{"compound": "hexagonal Y3Mg3PtCuZn", "space_group": "P-6, #174", "method": "DFT-r2SCAN", "size of the Zn NMR quadrupolar coupling C_Q [MHz]": 6.72, "Zn NQR frequency ν_NQR (highest line) [MHz]": 2.02}
{"compound": "trigonal rubidium lithium rhodium hydride (Rb2LiRhH6)", "space_group": "P-3m1, #164", "method": "DFT-r2SCAN", "size of the H NMR quadrupolar coupling C_Q [MHz]": 0.068, "H NQR frequency ν_NQR (highest line) [MHz]": 0.053}
{"compound": "monoclinic rubidium lithium hafnium selenide (RbLiHfSe3)", "space_group": "P21/m, #11", "method": "r²SCAN+rVV10", "size of the Li NMR quadrupolar coupling C_Q [MHz]": 0.025, "Li NQR frequency ν_NQR (highest line) [MHz]": 0.012, "V_zz(Hf) [×10²¹ V/m²]": -9.17, "electric field gradient asymmetry η at the hafnium nucleus": 0.31, "size of the Hf NMR quadrupolar coupling C_Q [MHz]": 747, "Hf NQR frequency ν_NQR (highest line) [MHz]": 159}
{"compound": "monoclinic rubidium thorium rhenium nitride (Rb2ThRe2N6)", "space_group": "C2/m, #12", "method": "DFT-r2SCAN", "size of the Th NMR quadrupolar coupling C_Q [MHz]": 1026, "Th NQR frequency ν_NQR (highest line) [MHz]": 292, "V_zz(Re) [×10²¹ V/m²]": 39.1, "electric field gradient asymmetry η at the rhenium nucleus": 0.05, "size of the Re NMR quadrupolar coupling C_Q [MHz]": 1832, "Re NQR frequency ν_NQR (highest line) [MHz]": 549}